First-principles data

amorphous (B2O3)0.408(TiO2)0.4(Al2O3)0.192 by r²SCAN+rVV10 (remark: a learned potential made the glass) -> vibrational entropy at 300 K 1.68 k_B per atom, zero-point energy 106 meV/atom
amorphous Hf56Ta34Ba10 oxide by r²SCAN+rVV10 (remark: a learned potential made the glass) -> vibrational entropy at 300 K 2.54 k_B per atom, zero-point energy 67.6 meV/atom